r2SCAN+rVV10 gives rhombohedral PdO₂ (palladium oxide) (space group R-3m, no. 166) an energy above hull of 34 meV/atom, a cohesive energy of 3.85 eV/atom and a density of 6.72 g/cm³. In experiments on PdO2 (rutile, P42/mnm), the density is 7.44 g/cm³ (powder, pycnometric). PBEsol+DMFT predicts that trigonal CrMoP₂ (chromium molybdenum phosphide) (space group P-3m1, no. 164) (3/3 superlattice) has a largest lasting moment of a d shell in the paramagnet of 0.372 μB, a largest instantaneous moment of a d shell of 1.969 μB and a mass enhancement of the quasiparticles of 1.301.